DFT results

crystal; space group; system; method; defect formation energy at the valence band maximum (q = +2) [eV]; defect formation energy at the valence band maximum (q = +1) [eV]; defect formation energy at the valence band maximum (q = 0) [eV]; defect formation energy at the valence band maximum (q = -1) [eV]; defect formation energy at the valence band maximum (q = -2) [eV]
Na3SmBr6 (sodium samarium bromide); R-3, #148; Sm-on-Na antisite (Sm(Na)), site 6c at 0 0 0.31, in the growth that favours it most; r²SCAN+rVV10 with HSE06 band edges; -6.76; -3.38; 1.26; 6.67; 12.32